Simulation summary

crystal	space group	system	method	remark	result
Mg2CoI6	P-31m, trigonal	-	r2SCAN+U+rVV10	-	nearest neighbours (Co–I) 2.84 Å; nearest neighbours (Mg–I) 2.91 Å
Au2SbSe3	P1	-	r2SCAN+rVV10	-	density 8.23 g/cm³; energy above competing phases 71 meV/atom; cohesive energy 3.18 eV/atom; states at Fermi level 0.05 per eV per atom
Na2GeTeO6	P-31c, trigonal	-	r²SCAN	-	rms displacement at 298 K (O, c) 0.085 Å; rms displacement at 298 K (O, perpendicular to c) 0.079 Å
CoPtSi4	P4/mmm, tetragonal	-	r²SCAN	-	computed band gap with spin-orbit coupling 0.00 eV
Sn2Te3	P-1, triclinic	-	r2SCAN+rVV10	-	shear modulus 10.0 GPa; Young's modulus 25.1 GPa; Poisson ratio 0.26; density 6.09 g/cm³; hydrostatic bulk modulus 16.3 GPa; universal anisotropy index 2.9
amorphous aluminum silicon oxide (Si/(Al+Si) = 0.24)	-	-	r²SCAN	a learned potential made the glass	static dielectric constant 8.117
hexagonal LaBr3	-	-	r2SCAN+rVV10	-	mean phonon frequency (La) 104 cm-1; mean phonon frequency (Br) 110 cm-1
YPdPtAl	P63mc	-	r²SCAN	-	field gradient Vzz (Al) 3.23 ×10²¹ V/m²; field gradient's asymmetry (Al) 0.00; quadrupole coupling size (Al) 11.4 MHz; highest NQR line (Al) 3.43 MHz
SnPt3S4Se4	P3m1, trigonal	external pressure of 1 GPa	r2SCAN+D3(BJ)	-	lattice constant a 3.660 Å; lattice constant c 21.08 Å; density 7.796 g/cm³; mean distance to the nearest neighbour 2.492 Å
MnTi2O5	C2/c, monoclinic	at T = 300 K	r2SCAN+U	-	lattice thermal conductivity within one 100 nm grain (a) 4.0 W/(m K); lattice thermal conductivity within one 100 nm grain (b) 3.8 W/(m K); lattice thermal conductivity within one 100 nm grain (c) 4.8 W/(m K)
CsPd2Cl5	Pnma, orthorhombic	-	r2SCAN+rVV10	-	energy above hull 25 meV/atom; cohesive energy 3.17 eV/atom; density 4.08 g/cm³
LaScCu4	P6/mmm, hexagonal	-	TPSS	-	density of states within about 0.4 eV of the Fermi level 0.708 states/eV per atom